| Crystal | Space group | Method | Result |
|---|---|---|---|
| tetragonal Pd5AgAs | No. 123 | r2SCAN | resistivity times mean free path along worst axis 20.1 ×10⁻¹⁶ Ω m² |
| C4H14O6P2Sn | P21/c | r2SCAN+rVV10 | highest phonon frequency 3163 cm-1; mean phonon frequency 1081 cm-1; Debye temperature of the mean phonon frequency 2075 K; widest phonon gap 957 cm-1; zero point energy 201.1 meV/atom; isochoric specific heat at 298 K 0.867 J/(g K) |